{"formula": "IrCoRhAl₄", "sg": "No. 38", "case": "(001) plane strained biaxially by -1%", "xc": "BEEF-vdW", "volume per atom [Å^3/atom]": 14.3}